First-principles data

Crystal & Space group & Functional & Energy above hull [meV/atom] & Cohesive energy [eV/atom] & States at Fermi level [per eV per atom] & Unenhanced Sommerfeld coefficient [mJ/(mol K²)] & Density [g/cm³] \\
\hline
ZrCuGaGe & P4/nmm & DFT (r2SCAN) & 70 & 4.53 & 0.49 & 4.60 & 7.46 \\
FeRh4Cu & P4/mmm & DFT (r2SCAN) & 101 & 5.04 & 1.31 & 18.54 & 11.15 \\